DFT results

Task: estimate the HSE06 + spin-orbit coupling result for GaAs/In0.3125Al0.125Ga0.5625As0.4375P0.5625 on GaAs(001).
Answer: CBO (In0.3125Al0.125Ga0.5625As0.4375P0.5625 relative to GaAs) 0.159 eV, VBO (GaAs relative to In0.3125Al0.125Ga0.5625As0.4375P0.5625) 0.269 eV, calculated bandgap of GaAs 1.30 eV and calculated bandgap of In0.3125Al0.125Ga0.5625As0.4375P0.5625 1.73 eV

Experiment gives Cu2ZnSnS4 (I-4) an electronic permittivity of 6.95 (Sellmeier extrapolation to infinite wavelength, spectroscopic ellipsometry) and a refractive index of 2.694 (at 1549.8 nm, 300 K, spectroscopic ellipsometry).
Task: estimate the r2SCAN result for Cu2ZnSnS4 (P-42c).
Answer: electronic contribution to the dielectric constant 9.32, ε_ionic 2.54, index of refraction 3.05, birefringence Δn 0.007, reflectance in the transparent region below the gap 0.257 and optical polarizability 27.8 Å³ per formula unit